Simulation summary

InAl3N2P2 (P3m1), on the lattice of GaAl3N2P2 | r2SCAN meta-GGA | lowest Γ-point phonon frequency excluding acoustic modes (imaginary reported as negative) 68.13 1/cm
AuCuHgGeS4 (I-4), on the lattice of AuCuHgSiS4 | r2SCAN meta-GGA | lowest Γ-point phonon frequency excluding acoustic modes (imaginary reported as negative) -26.11 1/cm